formula, symmetry, system, method, δ(Gd) relative to the SmPd3 source [mm/s], Gd quadrupole coupling constant [mm/s], zz component of the Gd electric-field-gradient tensor in its principal axis system [×10²¹ V/m²], η of the EFG at Gd
GdCmZr2O7, Imma, 155Gd Mössbauer spectrum, r²SCAN, 0.63, -9.85, -22.4, 0.05